DFT results

Within r²SCAN, Al16 Rh7 Ti6 (No. 225) is found to have a conventional cell volume (Z = 4) of 1747 Å³ and a volume per atom of 15.06 Å³. Within PBEsol0, MgAu2S4 (I41/a) is found to have a volume of the conventional unit cell (Z = 4) of 522.6 Å³ and a volume per atom of 18.66 Å³. Within GGA-PBEsol, ordered ZnS0.2Te0.8 (No. 160) is found to have a cell volume V (hexagonal axes) of 784.7 Å³, a number of atoms in the cell of 30 and a volume per atom of 26.16 Å³. Au4 Ga1 Y1 (No. 65) was studied in rMS-RPBEl, where its unit cell volume (Z = 2) equals 232.5 Å³. Ag3 K1 Li2 S3 (No. 182) was studied in r²SCAN+rVV10, where its conventional cell volume equals 373.7 Å³ and its number of formula units Z equals 2. Within r²SCAN+rVV10, h-BN (No. 194) is found to have a unit cell volume (Z = 2) of 35.39 Å³. Ge1 Zn2 Zr1 (No. 123) was studied in PET-MAD-S 1.6 (machine-learned potential), where its cell volume (Z = 1) equals 65.53 Å³. As2 Cs1 P1 Zn4 (No. 123) was studied in SevenNet-l3i5 (machine-learned potential), where its cell volume equals 186.9 Å³ and its number of formula units Z equals 1. Within r²SCAN, Al3 Fe5 (No. 65) (remark: doubtful: it relaxed to a cell whose proportions differ from the given one's by over 8%) is found to have a unit cell volume of 200.4 Å³ and a number of atoms in the cell of 16. Within r²SCAN+rVV10, Cs2 Se1 Te3 Y2 (No. 156) is found to have a cell volume V of 295.4 Å³ and a number of formula units Z of 1. beta-SiBr4 was studied in DFT-LDA, where its volume of the unit cell (20 atoms) equals 599.5 Å³. LuBiO3 (R-3) was studied in r²SCAN, where its cell volume (hexagonal axes) equals 446.3 Å³ and its number of atoms in the cell equals 30. Within r²SCAN, Ca3 Mg1 N6 Np2 (No. 12) is found to have a unit cell volume of 341.3 Å³, a number of atoms in the cell of 24 and a volume per atom of 14.22 Å³. As2 B1 Ti6 (No. 189) was studied in r²SCAN, where its conventional cell volume (9 atoms) equals 133.0 Å³. Ga2 In1 N6 Sc3 (No. 156) was studied in r²SCAN+SOC, where its unit cell volume equals 131.1 Å³ and its number of formula units Z equals 1. Within GGA-PBE, YFeNi (P4/nmm) is found to have a cell volume V of 106.9 Å³ and a number of formula units Z of 2.